crystal  symmetry  method  theoretical E_g^dir [eV]  theoretical band gap in the presence of spin-orbit coupling [eV]  theoretical direct gap E_g,dir with spin-orbit coupling included [eV]
AuLaBaS3  Cmcm, No. 63  hybrid DFT (HSE06)  2.74  2.51  2.69